## AuPH [C2/c]
DFT (r2SCAN) results
magnetic moment per formula unit: 0.00 μB

## hexagonal V3In9Si [P6_3/mmc]
DFT-PBE results
magnetic moment per formula unit: 0.00 μB

## orthorhombic BaPdGe2 [Pmmn]
DFT (r2SCAN) results
magnetic moment per formula unit: 0.00 μB

## orthorhombic zinc tantalate [Imm2]
r2SCAN+rVV10 results
magnetic moment per formula unit: 0.00 μB

## YZrPb [P4/nmm]
DFT (r2SCAN) results
remark: the magnetic order is undecided
magnetic moment per formula unit: 0.00 μB

## orthorhombic HfGe2O6 [Pbcn]
DFT (r2SCAN) results
magnetic moment per formula unit: 0.00 μB

## orthorhombic MgCo5F12 [Cmmm]
DFT (r2SCAN) results
remark: another spin order may be lower
magnetic moment per formula unit: 2.99 μB

## orthorhombic CaSnAs [Pnma]
DFT (r2SCAN) results
magnetic moment per formula unit: 0.00 μB

## monoclinic Co10FeCu [Cm]
DFT-PBEsol results
remark: another spin order may be lower
magnetic moment per formula unit: 18.02 μB

## tetragonal LuCo4B4 [P4_2/nmc]
DFT (r2SCAN) results
magnetic moment per formula unit: 0.00 μB

## monoclinic Fe2Pd3Ni3 [Pm]
AM05 results
remark: another spin order may be lower
magnetic moment per formula unit: 8.36 μB

## tetragonal Mg2FeNi5B2 [P4/mbm]
DFT (r2SCAN) results
magnetic moment per formula unit: 4.12 μB

## B1 neodymium monophosphide
DFT (r2SCAN) results
remark: 4f moments left out
magnetic moment per formula unit: 0.00 μB

## tetragonal Fe2Co2MnNi [P4/mmm]
DFT-PBE results
remark: another spin order may be lower
magnetic moment per formula unit: 13.11 μB

## BaAl2S4 [Fddd]
DFT (r2SCAN) results
magnetic moment per formula unit: 0.00 μB

## rhombohedral arsenious oxide [R3c]
HSE06+D3 results
magnetic moment per formula unit: 0.00 μB